Simulation summary

DFT-r2SCAN run on K2LiSnF6 [#166] finished: m_h (∥ ab) = 13 m0